Calculated properties

According to r2SCAN meta-GGA, Ir-193 Moessbauer spectrometry of intermetallic MnRuIr₆ (space group P6̄m2, #187) has a mean isomer shift against Ir metal of 0.32 mm/s.
According to r2SCAN meta-GGA, the 193Ir Mössbauer spectrum of VFeIr6 (space group P4/mmm) has a mean isomer shift against Ir metal of 0.56 mm/s.